Calculations on Cs$_2$MoOI$_5$ (I4mm) with r2SCAN meta-GGA (remark: not the ground state) yield an atomic volume of 43.1 Å³ per atom. Calculations on barium gallium arsenide (BaGaAs$_2$) (C2/c) with r2SCAN+rVV10 yield an atomic volume of 27.6 Å³ per atom.